Computed values

According to PET-OMat-S (machine-learned potential), CuRh4Ti5 (P4/mmm, no. 123) has a volume of the unit cell (Z = 1) of 148.9 Å³.
According to r2SCAN meta-GGA, NpS (Fm-3m, no. 225) has a unit cell volume of 176.2 Å³, a number of formula units Z of 4 and a volume per atom of 22.02 Å³.
At the r2SCAN meta-GGA level, Zr4N5 (R-3m, no. 166) shows a unit-cell volume (hexagonal axes, Z = 3) of 332.9 Å³.
According to GGA-PBEsol, ordered Ba0.5Sr0.5ZnOS (Amm2, no. 38) has a unit cell volume of 288.0 Å³ and a number of atoms in the cell of 16.
According to BLYP, Sn4ZnSe5 (I4/mmm, no. 139) has a conventional cell volume of 591.0 Å³ and a number of atoms in the cell of 20.
According to MACE-MPA-0 (machine-learned potential), Cr3MoFe16Rh4 (P-43m, no. 215) has a cell volume V (24 atoms) of 291.5 Å³.
According to GGA-PBE, Ga3InAlN5 (Cm, no. 8) has a cell volume V of 216.9 Å³ and a number of formula units Z of 2.
According to GGA-PBEsol, CuAg2Pd (I4/mmm, no. 139) has a unit cell volume (8 atoms) of 118.6 Å³.
According to HISS, Ti5Mo4Ni (P4/mmm, no. 123) has a volume of the conventional unit cell of 150.7 Å³, a number of atoms in the cell of 10 and a volume per atom of 15.07 Å³.
According to r2SCAN+rVV10, CuC2N3 (Cmcm, no. 63) has a volume of the unit cell of 304.6 Å³ and a number of atoms in the cell of 24.
According to r2SCAN meta-GGA, HfZrTa2Si2 (I4mm) has a cell volume V (12 atoms) of 215.2 Å³.
According to SCAN, GaN (P-6m2, no. 187) has a volume of the unit cell (2 atoms) of 19.77 Å³ and a volume per atom of 9.887 Å³.
According to GGA-PBEsol, Cd3P2 (Pn-3m, no. 224) has a cell volume V (Z = 2) of 230.5 Å³.
According to r2SCAN meta-GGA, TiTaNbC3 (I4mm, no. 107) has a unit cell volume (12 atoms) of 130.4 Å³.
According to r2SCAN meta-GGA, ScTi5 (P-62m, no. 189) has a conventional cell volume of 109.7 Å³ and a number of formula units Z of 1.
According to r2SCAN meta-GGA, Sr2PtHg (R3m, no. 160) has a volume of the unit cell (hexagonal axes) of 436.4 Å³ and a number of formula units Z of 3.
At the r2SCAN meta-GGA level, Pu5AsS4 (I4/m, no. 87) shows a cell volume V of 471.0 Å³ and a number of atoms in the cell of 20.
According to HSE06 hybrid DFT, wolframite-type ScNbO4 has a unit cell volume (Z = 2) of 138.7 Å³.
According to DFT-LDA, W3Nb3Pt2 (Pmm2, no. 25) has a conventional cell volume (8 atoms) of 127.2 Å³ and a volume per atom of 15.90 Å³.
According to r2SCAN+rVV10, calcite-type MgCO3 has a unit cell volume (hexagonal axes, Z = 6) of 275.1 Å³ and a volume per atom of 9.170 Å³.
At the PBEsol0 level, MgBePb2P4 (I-4) shows a unit cell volume (16 atoms) of 363.0 Å³.
At the r2SCAN meta-GGA level, Ti3AlO (Pm-3m) shows a conventional cell volume (5 atoms) of 69.25 Å³ and a volume per atom of 13.85 Å³.
At the RPBE level, CuSbS2 (Pnma, no. 62) shows a unit-cell volume of 356.4 Å³ and a number of atoms in the cell of 16.
At the MACE-MPA-0 (machine-learned potential) level, LaScTi2O6 (R3) shows a unit-cell volume (hexagonal axes) of 364.7 Å³ and a number of atoms in the cell of 30.
At the optB88-vdW level, ordered Ti0.75Zr0.25N (P-6m2, no. 187) shows a unit-cell volume of 81.88 Å³, a number of atoms in the cell of 8 and a volume per atom of 10.23 Å³.
According to HSE06 hybrid DFT, AgIn2SbTe2 (I-4m2, no. 119) has a cell volume V of 414.0 Å³ and a number of atoms in the cell of 12.
At the HSE06 hybrid DFT level, InAl3P2Sb2 (Amm2) shows a unit cell volume of 413.9 Å³, a number of formula units Z of 2 and a volume per atom of 25.87 Å³.
At the r2SCAN+rVV10 level, LaAgSb2O5 (P2_1, no. 4) shows a cell volume V (72 atoms) of 1149 Å³.
According to r2SCAN meta-GGA, Cs2Zr6TiTa2C6Bi4 (R-3) has a conventional cell volume (hexagonal axes, 63 atoms) of 1382 Å³.
According to rev-vdW-DF2, BiSbSeTe2 (C2/m, no. 12) has a cell volume of 637.4 Å³ and a number of atoms in the cell of 20.
At the r2SCAN meta-GGA level, LiAlSCl2 (Cc) shows a conventional cell volume of 467.8 Å³, a number of atoms in the cell of 20 and a volume per atom of 23.39 Å³.
At the HSE06 hybrid DFT level, Cu2CdSiTe4 (Pmn2_1, no. 31) shows a conventional cell volume of 452.4 Å³ and a number of atoms in the cell of 16.